{"formula": "tetragonal Ti2Pu2O5Se2", "sg": "I4/mmm", "xc": "r²SCAN", "small-sphere absorption in water over the 400–700 nm range [μm²/μm³]": 6.1, "small-sphere absorption in water over the 700–1350 nm range [μm²/μm³]": 7.4}
{"formula": "tetragonal Sn2CuHf", "sg": "P4/nmm", "xc": "r²SCAN", "small-sphere absorption in water over the 400–700 nm range [μm²/μm³]": 11, "small-sphere absorption in water over the 700–1350 nm range [μm²/μm³]": 5.2}